DFT results

When Mg3SnTe4 [P4/mmm] is calculated with HSE06, the cell volume is 222.0 Å³ and the number of atoms in the cell is 8.